{"compound": "Ti5Ir", "space_group": "P4/mmm", "method": "PBEsol", "unit cell volume (Z = 1) [Å³]": 95.17}
{"compound": "MgHgZn2Te3Se", "space_group": "Cm", "method": "HSE06", "unit cell volume [Å³]": 479.5, "number of atoms in the cell": 16, "volume per atom [Å³]": 29.97}
{"compound": "Zr₂HgN", "space_group": "Cmcm", "method": "r²SCAN+D3(BJ)+SOC", "unit cell volume (Z = 4) [Å³]": 264.1}
{"compound": "Mg₂ZnAs₂", "space_group": "P4₂/nmc", "method": "HSE06", "unit cell volume [Å³]": 224.1, "number of formula units Z": 2}
{"compound": "Al₂PAs", "space_group": "R3̄m", "method": "r2SCAN", "unit cell volume (hexagonal axes) [Å³]": 410.7, "number of formula units Z": 6}
{"compound": "Hf2Mo3", "space_group": "R-3m", "method": "r2SCAN", "unit cell volume (hexagonal axes) [Å³]": 263.9, "number of formula units Z": 3}
{"compound": "AgAlTi₂O₆", "space_group": "P2₁/m", "method": "r2SCAN", "unit cell volume [Å³]": 462.0, "number of atoms in the cell": 40, "volume per atom [Å³]": 11.55}
{"compound": "Co₆InN₃", "space_group": "P4/nmm", "method": "r2SCAN", "unit cell volume (Z = 2) [Å³]": 250.4, "volume per atom [Å³]": 12.52}
{"compound": "MgS", "space_group": "P-6m2", "method": "r²SCAN+rVV10", "unit cell volume [Å³]": 176.4, "number of formula units Z": 5}
{"compound": "Ti₂C", "space_group": "Fd3̄m", "method": "PET-OMAD-S (machine-learned potential)", "unit cell volume [Å³]": 625.0, "number of atoms in the cell": 48}
{"compound": "LiCaCoH₆", "space_group": "F4̄3m", "method": "PET-OMat-S+D3(BJ) (machine-learned potential)", "unit cell volume [Å³]": 294.8, "number of atoms in the cell": 36, "volume per atom [Å³]": 8.189}
{"compound": "AuCa", "space_group": "Cmcm", "method": "PBEsol", "unit cell volume (8 atoms) [Å³]": 218.1}
{"compound": "CsKMnF₄", "space_group": "I4mm", "method": "CHGNet 0.3.0+D3(BJ) (machine-learned potential)", "unit cell volume [Å³]": 258.3, "number of formula units Z": 2}
{"compound": "Sr₂SnS₃F₂", "space_group": "Pnma", "method": "B3LYP", "unit cell volume [Å³]": 708.2, "number of atoms in the cell": 32}
{"compound": "TaSi₂", "space_group": "I4/mmm", "method": "r2SCAN", "unit cell volume (Z = 2) [Å³]": 87.17}
{"compound": "BiF₅", "space_group": "I4/m", "method": "PBE+D3(BJ)", "remark": "doubtful", "unit cell volume [Å³]": 187.4, "number of formula units Z": 2}